Calculations on RhPd4Cu5 (space group P4/mmm) with r2SCAN yield a lightness (L*) of 82, a CIELAB a* of 1, a b* of 3 and a chroma in the CIE L*a*b* colour space of 3. With HSE06+SOC, we obtain for n-type carriers in Sr2ZnAs2 (space group Cmc2_1) a thermopower S with 1e+18 carriers/cm³ at 900 K of -458 μV K⁻¹, a thermopower S with 1e+19 carriers/cm³ at 900 K of -274 μV K⁻¹ and a thermopower S with 1e+20 carriers/cm³ at 900 K of -146 μV K⁻¹. With r2SCAN+rVV10, we obtain for Rb3Hg2Cl7 (space group I4/mmm) an energy above hull (E_hull) of 28 meV atom⁻¹, a cohesive energy E_c of 2.68 eV atom⁻¹, a D_calc of 4.13 g cm⁻³ and a formation enthalpy with spin-orbit coupling of -1.579 eV atom⁻¹. Calculations on Fe3Ni3Pd2 (space group Pmmm) with r2SCAN+SOC yield a spin magnetization μ₀M of 1.44 T. Calculations on glassy lanthanum aluminum titanium oxide (Al/(La+Al+Ti) = 0.31, Ti/(La+Al+Ti) = 0.16) with r2SCAN+rVV10 (remark: a learned potential made the glass) yield an isochoric specific heat capacity from harmonic phonons at 100 K of 0.191 kJ/(kg K), an isochoric specific heat capacity from harmonic phonons at 150 K of 0.277 kJ/(kg K), an isochoric specific heat capacity from harmonic phonons at 200 K of 0.343 kJ/(kg K), an isochoric specific heat capacity from harmonic phonons at 250 K of 0.391 kJ/(kg K), an isochoric specific heat capacity from harmonic phonons at 300 K of 0.427 kJ/(kg K) and an isochoric specific heat capacity from harmonic phonons at 400 K of 0.473 kJ/(kg K). Calculations on glassy niobium titanium lanthanum oxide (Ti/(Nb+Ti+La) = 0.27, La/(Nb+Ti+La) = 0.22) with r2SCAN+rVV10 (remark: a learned potential made the glass) yield an isochoric specific heat capacity from harmonic phonons at 100 K of 0.199 kJ/(kg K), an isochoric specific heat capacity from harmonic phonons at 150 K of 0.298 kJ/(kg K), an isochoric specific heat capacity from harmonic phonons at 200 K of 0.374 kJ/(kg K), an isochoric specific heat capacity from harmonic phonons at 250 K of 0.430 kJ/(kg K), an isochoric specific heat capacity from harmonic phonons at 300 K of 0.472 kJ/(kg K) and an isochoric specific heat capacity from harmonic phonons at 400 K of 0.526 kJ/(kg K). Calculations on Na2HgCl4 (space group Cmmm) with r2SCAN+rVV10 yield an energy above hull (E_hull) of 12 meV atom⁻¹, a cohesive energy E_c of 2.76 eV atom⁻¹, a D_calc of 3.78 g cm⁻³ and a formation enthalpy with spin-orbit coupling of -1.572 eV atom⁻¹. With r2SCAN, we obtain for SrCaO2 (space group I4_1/amd) an enthalpy of formation of -3.10 eV atom⁻¹. Calculations on Hf3Pt12Au (space group P4/mmm) with r2SCAN yield an enthalpy of formation of -0.87 eV atom⁻¹. With r2SCAN+U, we obtain for Zn2V3O8 (space group R-3m) an enthalpy of formation of -2.18 eV atom⁻¹. With r2SCAN, we obtain for NdRhZn (space group Pnma) an enthalpy of formation of -0.68 eV atom⁻¹. With r2SCAN+rVV10 with HSE06 band edges, we obtain for a Si dopant on an As site in CaAs (space group P-62m) (site 2e, (x, y, z) = (0, 0, 0.29), μ limit with the lowest defect E_form) (remark: further charges may be stable) a formation energy ΔE_f with the Fermi level at the center of the bandgap of 2.10 eV.